Calculated properties

trigonal Sn4CuCoNi2 [P-3m1] by HSE06 -> conventional cell volume 137.9 Å³, number of atoms in the cell 8
orthorhombic Al4GaSb5 [Imm2] by GGA-PBEsol -> conventional cell volume 580.0 Å³, number of formula units Z 2
orthorhombic MnCrRb2As2 [Pccm] by r²SCAN+rVV10 -> conventional cell volume (12 atoms) 312.7 Å³, volume per atom 26.06 Å³
hexagonal Ir3ZrY2 [P63/mmc] by GGA-PBEsol -> conventional cell volume (12 atoms) 227.2 Å³, volume per atom 18.94 Å³
monoclinic Ni2ZrCoSi4 [Pm] by GGA-PBEsol -> conventional cell volume (Z = 1) 104.0 Å³
monoclinic NbGaSbO5 [C2/c] by r²SCAN+rVV10 -> conventional cell volume 1599 Å³, number of atoms in the cell 128
tetragonal Ca4As2S [I-42d] by HSE06 -> conventional cell volume 692.4 Å³, number of atoms in the cell 28
LiFeCl6 [P-1] by r²SCAN -> conventional cell volume 171.1 Å³, number of formula units Z 1
bcc Ir by GGA-PBEsol -> conventional cell volume 29.10 Å³, number of atoms in the cell 2
rhombohedral Sc2MgGeO6 [R3] by SevenNet-0 (machine-learned potential) -> conventional cell volume (hexagonal axes, 30 atoms) 328.5 Å³
FeGeF8 [Pmn21] by r²SCAN+U+rVV10 -> conventional cell volume (20 atoms) 236.8 Å³, volume per atom 11.84 Å³
triclinic Hg2PbZn3S6 [P1] by GGA-PBEsol -> conventional cell volume (12 atoms) 277.8 Å³
Ca2AgCu2 [C2/c] by MACE-MPA-0 (machine-learned potential) -> conventional cell volume (Z = 4) 438.2 Å³
tetragonal ordered Hf0.25Zr0.25Ti0.5PdCuAl [I-42m] by PET-MAD-S 1.6 (machine-learned potential) -> conventional cell volume (32 atoms) 478.2 Å³
orthorhombic SnZnO3 [Pnma] by r²SCAN -> conventional cell volume (20 atoms) 219.9 Å³, volume per atom 11.00 Å³
orthorhombic Ag6Au2P [Immm] by r²SCAN -> conventional cell volume 309.4 Å³, number of formula units Z 2, volume per atom 17.19 Å³